## AgIr$_{2}$Cr (C2/m)
r²SCAN results
formation enthalpy: -0.12 eV/atom

## ordered MgGe$_{0.5}$Si$_{0.5}$N$_{2}$ (I$\bar{4}$)
GGA-PBEsol results
remark: without LO-TO splitting
highest Γ-point phonon frequency: 807 cm^-1

## ordered BaZr$_{0.5}$Ti$_{0.5}$N$_{2}$ (P4mm)
r²SCAN results
n (E ⊥ c): 2.714
refractive index n$_{c}$ (E ∥ c): 2.599

## Zr$_{3}$Hf$_{2}$N$_{4}$ (P$\bar{3}$m1)
SevenNet-l3i5 (machine-learned potential) results
remark: without LO-TO splitting
highest Γ-point phonon frequency: 528 cm^-1

## Cu$_{2}$Ag$_{2}$O$_{3}$ (I4$_{1}$/amd)
r²SCAN results
average copper spin moment with its induced spin polarisation included: 0.85 μB

## AlBe on a silica substrate
r2SCAN with HSE06 band edges results
remark: a learned potential made the glass; doubtful
E$_{F}$ − E$_{v}$ at the interface: 5.38 eV

## ordered BaSn$_{0.5}$Ge$_{0.5}$ (Amm2), +0.75% (001) biaxial strain
r²SCAN results
maximum distance from Ge to its first-shell neighbors: 2.834 Å
perpendicular strain ε$_{⊥}$ along the (001) normal: -0.510 %

## 3R-CuLaO$_{2}$, +2.4% (0001) biaxial strain
r2SCAN+D3(BJ)-ATM+SOC results
energy difference ΔE with respect to the unstrained lattice: 10.75 meV/atom
average in-plane stress (tensile positive): 3.902 GPa

## Mo$_{2}$YSi$_{2}$C (P4/mmm)
r²SCAN results
cell volume per atom: 15.6 Å3/atom

## Pd$_{3}$RhLa$_{2}$Ge$_{4}$ (P$\bar{4}$m2)
r²SCAN results
imaginary dielectric function ε$_{2}$ (interband only) at 0.5 eV: 68
imaginary dielectric function ε$_{2}$ (interband only) at 0.75 eV: 48
imaginary dielectric function ε$_{2}$ (interband only) at 1 eV: 28
imaginary dielectric function ε$_{2}$ (interband only) at 1.25 eV: 22
imaginary dielectric function ε$_{2}$ (interband only) at 1.5 eV: 18
imaginary dielectric function ε$_{2}$ (interband only) at 2 eV: 13

## Y5Sb4As (I4/mmm)
r2SCAN+rVV10 results
zz component of the As electric-field-gradient tensor in its principal axis system: -3.72 ×10²¹ V/m²
(V$_{xx}$ − V$_{yy}$)/V$_{zz}$ at the As site: 0.00
modulus of the arsenic nuclear quadrupole coupling e²Qq/h: 28.0 MHz
max. NQR freq. (As): 14.0 MHz

## Ni$_{5}$Co$_{4}$ (I4/mmm)
r²SCAN results
net spin moment: 1.21 Bohr magnetons per atom

## HfZr3Cu2 (P4mm)
r²SCAN results
abs. cross section per particle volume (small sphere in water, 400–700 nm): 13 μm²/μm³
abs. cross section per particle volume (small sphere in water, 700–1350 nm): 4.6 μm²/μm³

## TiGa$_{3}$(112) on a beryllium sulfide (110) substrate
r2SCAN+rVV10 results
remark: this method failed a lab check: work of separation
interface separation energy: 0.793 J/m^2

## Sc$_{2}$Se$_{3}$ (scandium(III) selenide) (C2/m), electrons
r2SCAN with spin–orbit coupling results
remark: The undoped crystal's own electrons and holes change the coefficient by 10 μV/K or more up to 10¹⁸ per cm³ at 900 K, and the second set's often at heavier doping and lower temperature too. Those values hang on the gap, and on giving electrons and holes the same relaxation time. r2SCAN usually makes a gap too narrow. HSE06 gives these bands a gap of 1.24 eV
Seebeck coefficient at 300 K and a carrier concentration of 1e+18 cm⁻³: -508 μV/K
Seebeck coefficient at 300 K and a carrier concentration of 1e+19 cm⁻³: -315 μV/K
Seebeck coefficient at 300 K and a carrier concentration of 1e+20 cm⁻³: -144 μV/K
Seebeck coefficient at 300 K and a carrier concentration of 1e+21 cm⁻³: -33 μV/K

## BaLa$_{2}$Te$_{5}$O$_{14}$ (C2/c)
r²SCAN results
elastic constant C$_{11}$: 83.0 GPa
elastic constant C$_{12}$: 29.5 GPa
elastic constant C$_{13}$: 15.6 GPa
elastic constant C$_{22}$: 70.7 GPa
elastic constant C$_{23}$: 44.9 GPa
elastic constant C$_{33}$: 120 GPa

## In4GeS3 (I4/mmm), (101) surface, ending in InS over InGe
r²SCAN results
workfunction: 4.33 eV

## Nb$_{2}$CaF$_{12}$ (C2), holes
HSE06 with spin–orbit coupling results
remark: The holes are so heavy that they may hop rather than move in bands, which the calculation assumes
Seebeck coefficient at 900 K and a carrier concentration of 1e+18 cm⁻³: 973 μV/K
Seebeck coefficient at 900 K and a carrier concentration of 1e+19 cm⁻³: 775 μV/K
Seebeck coefficient at 900 K and a carrier concentration of 1e+20 cm⁻³: 576 μV/K
Seebeck coefficient at 900 K and a carrier concentration of 1e+21 cm⁻³: 379 μV/K

## GaCr$_{3}$C (Cmcm)
r²SCAN results
net spin moment: 0.00 Bohr magnetons per atom

## AgAs$_{2}$F$_{12}$ (P$\bar{1}$)
r2SCAN+rVV10 shifted to the HSE06 gap results
long-wavelength index of refraction: 1.54
high-frequency dielectric constant ε$_{∞}$: 2.36
index of refraction n for 589 nm light: 1.56
zero-frequency electronic birefringence Δn(0): 0.104
birefringence Δn at 589 nm: 0.128
Abbe no.: 26

## Ta3Co4Ge2Si2 (Immm)
PBEsol+DMFT results
max. long-lived d moment (PM state): 0.125 μB
maximum equal-time d-shell moment: 1.377 μB
mass enhancement m*/m: 1.246

## zirconium carbosulfide MAX phase, neutral zirconium monovacancy, cell size N$_{atoms}$ = 32
GGA-PBEsol results
remark: doubtful: the average over energy may be far from the value at the Fermi level itself, and can even change the other way
density of electronic states g(E) within roughly 0.4 eV on either side of the Fermi level: 0.261 states/eV per atom

## ZnZr$_{4}$O$_{2}$ (Cmcm)
r²SCAN results
imaginary dielectric function ε$_{2}$ (interband only) at 0.5 eV: 76
imaginary dielectric function ε$_{2}$ (interband only) at 0.75 eV: 49
imaginary dielectric function ε$_{2}$ (interband only) at 1 eV: 31
imaginary dielectric function ε$_{2}$ (interband only) at 1.25 eV: 26
imaginary dielectric function ε$_{2}$ (interband only) at 1.5 eV: 25
imaginary dielectric function ε$_{2}$ (interband only) at 2 eV: 19

## PdNaRb$_{2}$F$_{6}$ (I4/mmm)
r²SCAN results
number of electrons in occupied 4p states per Rb atom: 6.0
band center ε_4p − E$_{VBM}$ of occupied Rb states: -9.06 eV
number of electrons in occupied 4d states per Pd atom: 7.9
band center ε_4d − E$_{VBM}$ of occupied Pd states: -3.20 eV
number of electrons in occupied 2p states per F atom: 5.7
band center ε_2p − E$_{VBM}$ of occupied F states: -3.64 eV

## Cu2ZnSnS4 (I-42m), electrons
HSE06 with spin–orbit coupling results
Seebeck coefficient at 300 K and a carrier concentration of 1e+18 cm⁻³: -273 μV/K
Seebeck coefficient at 300 K and a carrier concentration of 1e+19 cm⁻³: -108 μV/K
Seebeck coefficient at 300 K and a carrier concentration of 1e+20 cm⁻³: -34 μV/K

## BiFeBa$_{2}$O$_{6}$ (Fm$\bar{3}$m)
r²SCAN results
remark: not the ground state; doubtful
net spin moment: 0.31 Bohr magnetons per atom

## RhZr$_{6}$Sb$_{2}$ (P$\bar{6}$2m)
r²SCAN results
elastic constant C$_{11}$: 213 GPa
elastic constant C$_{12}$: 89.3 GPa
elastic constant C$_{13}$: 79.9 GPa
elastic constant C$_{33}$: 191 GPa
elastic constant C$_{44}$: 77.7 GPa

## Zr$_{4}$NiS$_{8}$ (C2/m)
r²SCAN results
zz component of the Ni electric-field-gradient tensor in its principal axis system: 1.99 ×10²¹ V/m²
(V$_{xx}$ − V$_{yy}$)/V$_{zz}$ at the Ni site: 0.57
modulus of the nickel nuclear quadrupole coupling e²Qq/h: 7.78 MHz
max. NQR freq. (Ni): 4.10 MHz

## Pd5InP (P4/mmm)
r2SCAN with spin–orbit coupling results
remark: The undoped crystal's own electrons and holes change the coefficient by 10 μV/K or more up to 10²¹ per cm³ at 300 K, up to 10²¹ at 600 K and up to 10²¹ at 900 K, and the second set's often at heavier doping and lower temperature too. Those values, of which some even have their sign reversed, hang on the overlap, and on giving electrons and holes the same relaxation time. r2SCAN can close a real gap
intrinsic S at 300 K: -1 μV/K
intrinsic S at 600 K: -3 μV/K
intrinsic S at 900 K: -4 μV/K

## FeTi$_{2}$O$_{10}$P$_{2}$ (P2$_{1}$/c)
r2SCAN+U results
cell volume per atom: 11.7 Å3/atom

## CaZnC$_{2}$O$_{6}$ (R$\bar{3}$), chlorine-for-oxygen substitution
r2SCAN with HSE06 band edges results
(+/0) charge transition level above the VBM: 3.99 eV
(+/0) charge transition level below the CBM: 2.19 eV
(0/-) charge transition level above the VBM: 4.00 eV
(0/-) charge transition level below the CBM: 2.18 eV

## BiAuPd$_{2}$ (Fm$\bar{3}$m), (1 1 0) surface plane, d$_{slab}$ = 9.3 Å
PET-OMat-S (machine-learned potential) results
E$_{surf}$: 0.66 J/m^2